Calculated properties

Within r²SCAN, SmAsO4 (I41/amd) is found to have a quadrupole coupling size (O) of 7.87 MHz and a highest NQR line (O) of 2.36 MHz.

ZnGa2O4 (111) (Fd-3m) covered by Pd2B (101) (Pnnm) was studied in r2SCAN+rVV10 with HSE06 band edges (remark: this method failed a lab check: a barrier's change between two metals on one substrate), where its electron barrier equals 1.96 eV and its hole barrier equals 2.46 eV.